Ce1 K2 Pa2 Se6 in C2/m
functional: r2SCAN+rVV10
field gradient Vzz (K): -1.09 ×10²¹ V/m²
field gradient's asymmetry (K): 0.01
quadrupole coupling size (K): 1.59 MHz
highest NQR line (K): 0.795 MHz

Al1 Rh1 Y1 in Pnma
functional: r²SCAN
field gradient Vzz (Y): 3.57 ×10²¹ V/m²
field gradient's asymmetry (Y): 0.33
field gradient Vzz (Rh): 9.62 ×10²¹ V/m²
field gradient's asymmetry (Rh): 0.30
field gradient Vzz (Al): -1.32 ×10²¹ V/m²
field gradient's asymmetry (Al): 0.24

Sc5HfN4 in C2/m
functional: r²SCAN
field gradient Vzz (Hf): -4.41 ×10²¹ V/m²
field gradient's asymmetry (Hf): 0.33
quadrupole coupling size (Hf): 360 MHz
highest NQR line (Hf): 76.2 MHz

B2 C1 Co2 Tm1 in I4/mmm
functional: r²SCAN
field gradient Vzz (Co): 3.79 ×10²¹ V/m²
field gradient's asymmetry (Co): 0.00
quadrupole coupling size (Co): 38.5 MHz
highest NQR line (Co): 8.24 MHz
field gradient Vzz (B): -1.14 ×10²¹ V/m²
field gradient's asymmetry (B): 0.00

H1 O7 P2 V1 in P2<sub>1</sub>
functional: r2SCAN+U
field gradient Vzz (V): -9.07 ×10²¹ V/m²
field gradient's asymmetry (V): 0.72
quadrupole coupling size (V): 11.4 MHz
highest NQR line (V): 2.31 MHz
field gradient Vzz (H): 3.11 ×10²¹ V/m²
field gradient's asymmetry (H): 0.12

CsRbMnCl4 in P21/m
functional: r2SCAN+U+rVV10
field gradient Vzz (Cs): 2.46 ×10²¹ V/m²
field gradient's asymmetry (Cs): 0.89
quadrupole coupling size (Cs): 0.204 MHz
highest NQR line (Cs): 0.040 MHz
field gradient Vzz (Rb): -3.72 ×10²¹ V/m²
field gradient's asymmetry (Rb): 0.66

Co1 Ir1 Pd1 in Pmmn
functional: r²SCAN
field gradient Vzz (Co): -1.80 ×10²¹ V/m²
field gradient's asymmetry (Co): 0.75
quadrupole coupling size (Co): 18.3 MHz
highest NQR line (Co): 3.68 MHz
field gradient Vzz (Pd): 0.96 ×10²¹ V/m²

ordered Hf<sub>0.375</sub>Zr<sub>0.5</sub>Ti<sub>0.125</sub>N in R-3m
functional: r²SCAN
field gradient Vzz (Hf): 1.96 ×10²¹ V/m²
field gradient's asymmetry (Hf): 0.33
quadrupole coupling size (Hf): 159 MHz
highest NQR line (Hf): 33.8 MHz
field gradient Vzz (Ti): 0.09 ×10²¹ V/m²
field gradient's asymmetry (Ti): 0.00